Within r2SCAN meta-GGA, Pd₂CaSiP (I4mm) is found to have a unit-cell volume of 169.7 Å³ and a number of atoms in the cell of 10.